Q: What does HSE06+SOC give for holes in C10H10LiNO3 (space group C2) (remark: The holes are so heavy that they may hop rather than move in bands, which the calculation assumes)?
A: The Seebeck coefficient at 300 K (doping 1e+18 per cm³) is 663 μV/K, the Seebeck coefficient at 300 K (doping 1e+19 per cm³) is 465 μV/K, the Seebeck coefficient at 300 K (doping 1e+20 per cm³) is 269 μV/K and the Seebeck coefficient at 300 K (doping 1e+21 per cm³) is 81 μV/K.

Q: What does r2SCAN+SOC give for hole carriers in HgGeSe (space group Pmn21) (remark: The undoped crystal's own electrons and holes change the coefficient by 10 μV/K or more up to 10¹⁹ per cm³ at 600 K and up to 10²⁰ at 900 K, and the second set's often at heavier doping and lower temperature too. Those values, of which some even have their sign reversed, hang on the gap, and on giving electrons and holes the same relaxation time. r2SCAN usually makes a gap too narrow. HSE06 gives these bands a gap of 0.45 eV)?
A: The Seebeck coefficient at 300 K (doping 1e+18 per cm³) is 542 μV/K, the Seebeck coefficient at 300 K (doping 1e+19 per cm³) is 345 μV/K, the Seebeck coefficient at 300 K (doping 1e+20 per cm³) is 158 μV/K and the Seebeck coefficient at 300 K (doping 1e+21 per cm³) is 48 μV/K.

Q: What does r2SCAN+SOC give for n-type conduction in Ge3SiO8 (space group P3221)?
A: The Seebeck coefficient at 300 K (doping 1e+18 per cm³) is -395 μV/K, the Seebeck coefficient at 300 K (doping 1e+19 per cm³) is -205 μV/K and the Seebeck coefficient at 300 K (doping 1e+20 per cm³) is -64 μV/K.

Task: estimate the HSE06+SOC result for n-type conduction in SnLa2S5 (space group Pbam).
Answer: Seebeck coefficient at 300 K (doping 1e+18 per cm³) -304 μV/K, Seebeck coefficient at 300 K (doping 1e+19 per cm³) -132 μV/K and Seebeck coefficient at 300 K (doping 1e+20 per cm³) -41 μV/K

Q: What does r2SCAN+SOC give for holes in KNOF2 (space group Pnma) (remark: The holes are so heavy that they may hop rather than move in bands, which the calculation assumes)?
A: The Seebeck coefficient at 300 K (doping 1e+18 per cm³) is 877 μV/K, the Seebeck coefficient at 300 K (doping 1e+19 per cm³) is 678 μV/K, the Seebeck coefficient at 300 K (doping 1e+20 per cm³) is 480 μV/K and the Seebeck coefficient at 300 K (doping 1e+21 per cm³) is 281 μV/K.

Task: estimate the r2SCAN+SOC result for holes in AgBi2CuO2Se2 (space group P-4m2) (remark: The undoped crystal's own electrons and holes change the coefficient by 10 μV/K or more up to 10¹⁹ per cm³ at 600 K and up to 10²⁰ at 900 K, and the second set's often at heavier doping and lower temperature too. Those values, of which some even have their sign reversed, hang on the gap, and on giving electrons and holes the same relaxation time. r2SCAN usually makes a gap too narrow. HSE06 gives these bands a gap of 0.83 eV).
Answer: Seebeck coefficient at 300 K (doping 1e+18 per cm³) 606 μV/K, Seebeck coefficient at 300 K (doping 1e+19 per cm³) 409 μV/K, Seebeck coefficient at 300 K (doping 1e+20 per cm³) 224 μV/K and Seebeck coefficient at 300 K (doping 1e+21 per cm³) 98 μV/K

Task: estimate the HSE06+SOC result for holes in BaLaAuS3 (space group Cmcm).
Answer: Seebeck coefficient at 300 K (doping 1e+18 per cm³) 489 μV/K, Seebeck coefficient at 300 K (doping 1e+19 per cm³) 296 μV/K, Seebeck coefficient at 300 K (doping 1e+20 per cm³) 139 μV/K and Seebeck coefficient at 300 K (doping 1e+21 per cm³) 67 μV/K

Task: estimate the r2SCAN+SOC result for hole carriers in Al3InN4 (space group Cm).
Answer: Seebeck coefficient at 300 K (doping 1e+18 per cm³) 638 μV/K, Seebeck coefficient at 300 K (doping 1e+19 per cm³) 440 μV/K, Seebeck coefficient at 300 K (doping 1e+20 per cm³) 243 μV/K and Seebeck coefficient at 300 K (doping 1e+21 per cm³) 69 μV/K